Simulation summary

Hf1 O4 W1 [No. 65] by r²SCAN+rVV10 (remark: the magnetic order is undecided) → magnetic moment 2.00 μB per formula unit
Mn3Co4Ge6 [Cmm2] by r2SCAN meta-GGA → magnetic moment 10.39 μB per formula unit
Br3 Rb1 Tl2 [No. 164] by r²SCAN+rVV10 → magnetic moment 0.00 μB per formula unit
Al1 Ca1 Ir1 O6 [No. 163] by r2SCAN meta-GGA → magnetic moment 0.00 μB per formula unit
Ga1 N2 Si1 V4 [No. 187] by r2SCAN meta-GGA → magnetic moment 0.00 μB per formula unit
Ca1 Sc1 Si1 [No. 62] by r2SCAN meta-GGA → magnetic moment 1.00 μB per formula unit
Mg2 O3 Zn1 [No. 164] by r²SCANh → magnetic moment 0.00 μB per formula unit
TlNb3O8 [Pmmn] by r2SCAN meta-GGA → magnetic moment 0.00 μB per formula unit
Cr3 La1 [No. 129] by r2SCAN meta-GGA (remark: the magnetic order is undecided) → magnetic moment 0.59 μB per formula unit
Cl4 O1 W1 [No. 79] by r²SCAN+rVV10 → magnetic moment 0.00 μB per formula unit
Ga2CrTeO8 [Cmmm] by LDA+SOC (remark: another spin order may be lower) → magnetic moment 2.00 μB per formula unit
DyCd2In [P4/mmm] by r2SCAN meta-GGA (remark: 4f moments left out) → magnetic moment 0.00 μB per formula unit
PbFCl-type LaSeF [No. 129] by r2SCAN meta-GGA → magnetic moment 0.00 μB per formula unit
Hf1 I7 Mo1 [No. 12] by r²SCAN+rVV10 → magnetic moment 0.00 μB per formula unit
Co1 Cr1 V2 [No. 123] by r²SCAN+rVV10 (remark: doubtful) → magnetic moment 1.08 μB per formula unit
Al5 Co2 Ni2 Ru1 [No. 38] by vdW-DF2 → magnetic moment 0.33 μB per formula unit
Ca2 Mg1 Mo1 O6 [No. 14] by r²SCAN+U → magnetic moment 0.00 μB per formula unit
Be3 Te4 Zn1 [No. 160] by r2SCAN meta-GGA → magnetic moment 0.00 μB per formula unit
Cr2 Hf1 N7 Ti4 [No. 160] by r2SCAN meta-GGA (remark: another spin order may be lower) → magnetic moment 4.59 μB per formula unit
Zn2 Zr1 [No. 194] by r2SCAN meta-GGA → magnetic moment 1.13 μB per formula unit
Cl1 H1 Hg2 O1 [No. 8] by r2SCAN meta-GGA → magnetic moment 0.00 μB per formula unit
Cr1 F3 Tl1 [No. 152] by r²SCAN+U+rVV10 → magnetic moment 4.0 μB per formula unit
Fe1 O6 Pb2 Ta1 [No. 225] by vdW-DF-C09 (remark: another spin order may be lower) → magnetic moment 5.00 μB per formula unit
Ca2 I1 Ir2 [No. 187] by r2SCAN meta-GGA (remark: the magnetic order is undecided) → magnetic moment 1.12 μB per formula unit